Computed values

r2SCAN + spin-orbit coupling gives tetragonal Al1 Co2 Sb1 Ta2 (I$\bar{4}$2d) (remark: The undoped crystal's own electrons and holes change the coefficient by 10 μV/K or more up to 10¹⁹ per cm³ at 900 K, and the second set's often at heavier doping and lower temperature too. Those values hang on the gap, and on giving electrons and holes the same relaxation time. HSE06 gives these bands a gap of 1.31 eV) a undoped conductivity over relaxation time (600 K) of 0.00032 ×10¹⁸ per Ω m s and a undoped conductivity over relaxation time (900 K) of 0.020 ×10¹⁸ per Ω m s.
r²SCAN predicts that tetragonal Cu1 Mn2 Rh9 (P4/mmm) has a quadrupole coupling size (Cu) of 0.482 MHz and a highest NQR line (Cu) of 0.245 MHz.
r²SCAN predicts that hexagonal Al3 Pd2 U1(20$\bar{2}$1) surface (P6/mmm) has a surface energy of 1.67 J/m².
r²SCAN gives tetragonal O1 Sc2 Sn2 Sr2 (I4/mmm) a magnetic moment of 0.00 μB per atom.
SCAN gives hexagonal Al1 Nb1 (P6$_{3}$/mmc) a volume of 17.3 Å³ per atom.
r²SCAN gives trigonal N2 Sr1 Zn2 (P$\bar{3}$m1) (temperature: 300 K) a cubic forces at classical thermal displacements percent of harmonic of 19, a four phonon percent of heat carrying phonons scattering of 7 and a tunnelling percent of conductivity of 3.
r²SCAN gives tetragonal As2 Hf1 Nb1 Si2 (P4mm) a mean Bader charge (Hf) of 1.63 e, a mean Bader charge (Nb) of 1.20 e, a mean Bader charge (Si) of -0.51 e and a mean Bader charge (As) of -0.90 e.
r²SCAN predicts that TlCdAlF6 (Imma) has a theoretical least direct gap of 5.19 eV and a theoretical band gap with spin-orbit coupling of 5.02 eV.
r²SCAN gives tetragonal Ba2 I2 Mg1 Se2 (I4/mmm) a lowest optical phonon at the zone centre (negative if imaginary) of 43.03 cm⁻¹, a mean electronic relative permittivity of 4.541, a long-wavelength refractive index (mean over directions) of 2.131 and a birefringence (extraordinary less ordinary index) of -0.020.
r2SCAN+rVV10 predicts that Y6MgTe8 (Fm-3m) has a permittivity at 633 nm (ε1) of 2.3 and a permittivity at 633 nm (ε2) of 1.8.
r²SCAN gives monoclinic N1 S1 Sc4 (C2/m) a magnetic moment of 0.00 μB per atom.
LDA predicts that monoclinic Ba1 F1 S1 (C2/m) (remark: doubtful: it includes the strain energy of another functional's geometry) has a formation energy of -2.83 eV per atom.
r²SCAN gives cristobalite-type BPO$_{4}$ (temperature: 300 K) a lattice thermal conductivity (a) of 55 W/(m K), a lattice thermal conductivity (b) of 55 W/(m K) and a lattice thermal conductivity (c) of 48 W/(m K).
r²SCAN predicts that rhombohedral Ca1 Sb2 Te4 (R$\bar{3}$m) (elements: metals) has an energy of the cheapest swap of two unlike atoms of -0.05 eV.
r2SCAN + spin-orbit coupling predicts that hole-type charge carriers in tetragonal Ag1 Ba2 Cu1 F2 S2 (P$\bar{4}$m2) has a Seebeck coefficient at 300 K (doping 1e+18 per cm³) of 646 μV/K, a Seebeck coefficient at 300 K (doping 1e+19 per cm³) of 448 μV/K, a Seebeck coefficient at 300 K (doping 1e+20 per cm³) of 252 μV/K and a Seebeck coefficient at 300 K (doping 1e+21 per cm³) of 71 μV/K.
r2SCAN+U+rVV10 gives monoclinic Cl5 In1 Mn1 Sn1 (C2/c) a distance to the next valence band of its spin of 0.06 eV.